Calculated properties

DFT-r2SCAN gives Zn2PtSc3 in P-3m1 a Δ_SC of 0.15 meV, a relative variation of the superconducting energy gap Δ of 45 %, a London penetration depth λ_L of 60 nm, a ξ of 390 nm, an electronic specific heat coefficient γ including electron-phonon enhancement of 14 mJ/(K² mol of formula units) and a N_↑(E_F) + N_↓(E_F) of 0.64 per eV per atom.